First-principles data

Formula  Symmetry  Method  Result
TiBH  R-3m, No. 166  r2SCAN  volume of the unit cell (hexagonal axes, 18 atoms) 140.6 Å³
Li3Al2  R-3m, No. 166  PET-OMat (a learned potential that was trained on PBE), at its own relaxed structure and not DFT's  cell volume V (hexagonal axes, Z = 3) 241.5 Å³
PtCoSi  P3m1  MACE-MPA-0 (machine-learned potential)  conventional cell volume 80.85 Å³; number of formula units Z 2
Ta3WAs4  C2, No. 5  BEEF-vdW  unit cell volume 277.6 Å³; number of atoms in the cell 16; volume per atom 17.35 Å³
CoNi2Cu  Cmmm  MACE-MPA-0 (machine-learned potential)  volume of the unit cell (Z = 2) 89.22 Å³
ScHfC  Pmmn, No. 59  r2SCAN  cell volume 101.4 Å³; number of atoms in the cell 6; volume per atom 16.90 Å³
SrCo4O8  C2/m  r2SCAN+U  unit cell volume (Z = 2) 320.6 Å³; volume per atom 12.33 Å³
VNbN2  P3m1  PBE  unit cell volume (4 atoms) 47.84 Å³; volume per atom 11.96 Å³
defect chalcopyrite ZnGa2S4  -  HSE06+D3  volume of the conventional unit cell (14 atoms) 282.5 Å³; volume per atom 20.18 Å³
orthorhombic MgGeN2  -  r2SCAN  volume of the conventional unit cell 187.8 Å³; number of atoms in the cell 16
SnSi2C3  P3m1, No. 156  rev-vdW-DF2  volume of the unit cell 76.05 Å³; number of atoms in the cell 6
KCdPdF6  Imma  r2SCAN  cell volume V 554.0 Å³; number of atoms in the cell 36; volume per atom 15.39 Å³
Mg2ZrGeO6  R3  AM05  unit cell volume (hexagonal axes) 322.5 Å³; number of atoms in the cell 30; volume per atom 10.75 Å³
AuInSnTe4  I-4, No. 82  PBEsol  conventional cell volume (Z = 2) 456.6 Å³; volume per atom 32.61 Å³
cubic CaNbO3  -  PBEsol  unit cell volume (5 atoms) 64.61 Å³
Al2Ni  P-3m1, No. 164  PBEsol  conventional cell volume (Z = 1) 40.53 Å³
CsKAs2O4  C2, No. 5  SevenNet-0 (machine-learned potential)  conventional cell volume 339.1 Å³; number of formula units Z 2
In4GaP3Bi2  Imm2  PET-OMat-S (machine-learned potential)  volume of the unit cell (20 atoms) 604.5 Å³
Ba6MgSi2  Immm, No. 71  r2SCAN  conventional cell volume (36 atoms) 1611 Å³
Ba3Lu4O9  R3, No. 146  r2SCAN  volume of the unit cell (hexagonal axes) 781.9 Å³; number of atoms in the cell 48
Mg3Hg3Se4Te2  P3m1, No. 156  r2SCANh  conventional cell volume (12 atoms) 357.1 Å³
LiSrF3  R-3c, No. 167  HSE06  unit-cell volume (hexagonal axes, Z = 6) 349.2 Å³
Ba3LaO4  C2/m, No. 12  r2SCAN  cell volume V (Z = 2) 319.0 Å³
K2InSbI6  R3  PBEsol  unit cell volume (hexagonal axes, Z = 3) 1326 Å³